Within r²SCAN, LiCa2RuO6 (P2_1/c, #14) is found to have a magnetic moment of 0.10 μ_B/atom.
MgCoIn4 (Pmma) was studied in r²SCAN, where its magnetic moment equals 0.00 μ_B/atom.
C8H12Cl4N4O2V2 (P-1, #2) was studied in LDA+U, where its magnetic moment equals 0.06 μ_B/atom.
Within v2-sregTM, TiNbFe3Pt3 (Pmm2, #25) ((1+1) SL) (remark: doubtful) is found to have a magnetic moment of 0.58 μ_B/atom.